BEEF-vdW predicts that the point defect Va(Cu)^{×} (3-fold site) in trigonal YScCu (space group P31m, #157) (relative to the pure elements, supercell of 27 atoms) (remark: doubtful: it includes the strain energy of another functional's geometry) has a defect formation energy of 1.0 eV.
PBEsol predicts that the point defect Va(Rh)^{×} in tetragonal FeRh4CuGa2 (space group P4/mmm, #123) (relative to the pure elements, supercell of 32 atoms) has a defect formation energy of 1.4 eV.
r2SCAN+rVV10 predicts that a neutral Te vacancy in CdAlBiTe (space group R3m) (Te-rich) has a defect formation energy of 2.7 eV.
r2SCAN predicts that the point defect Va(Se)^{×} in tetragonal Ca4As2Se (space group I-42d, #122) (selenium-rich environment) has a defect formation energy of 4.9 eV.
vdW-DF-cx gives the point defect Va(La)^{×} in rhombohedral La2RuZn3 (space group R-3m, #166) (relative to the pure elements, supercell of 24 atoms) (remark: doubtful: it includes the strain energy of another functional's geometry) a defect formation energy of 1.8 eV.
r2SCAN predicts that the point defect Va(F)^{×} in tetragonal Ag2RhF6 (space group P4_2/mnm, #136) (fluorine-rich environment, lattice site 4f at (x, y, z) = (0.27, 0.27, 0)) has a defect formation energy of 3.0 eV.
r2SCAN predicts that a neutral Ga vacancy in CuPt-ordered GaAlAs2 (space group R3m) (Ga-rich) has a defect formation energy of 4.1 eV.
r2SCAN predicts that the point defect Sn(Nb)^{×} (site 2 of 2) in monoclinic SnZrNb2S8 (space group P2/m, #10) (relative to the pure elements, supercell of 24 atoms) (remark: doubtful: it includes the strain energy of another functional's geometry) has a defect formation energy of 2.2 eV.